crystal & symmetry & case & theory & remark & surface ionisation energy by HSE06 [eV] & surface electron affinity by HSE06 [eV] & experimental value \\
\hline
(100)-oriented cubic barium titanium oxide surface & Pm-3m & against: water & HSE06, as a correction to r2SCAN+rVV10 & from the mean of two faces 4.0 eV apart; the crystal distorts in a learned potential & 5.65 & 2.41 & BaTiO3 (P4mm): surface electron affinity 3.82 eV \\
CaLaMgTaO6 & P21 & (001) surface, against: GaAs & HSE06, as a correction to r2SCAN+rVV10 & from the mean of two faces 0.7 eV apart; about 1.1 eV more on a face of like energy & 6.51 & 0.48 & - \\
Ca3SiO4(O2) & C2/c & (211) face & HSE06, as a correction to r2SCAN+rVV10 & about 0.4 eV less on a face of like energy & 5.58 & -0.26 & - \\
BaCu2SnSe4 (BCTSe) & Ama2 & (010) face & HSE06, as a correction to r2SCAN & from the mean of two faces 1.7 eV apart & 4.99 & 3.37 & - \\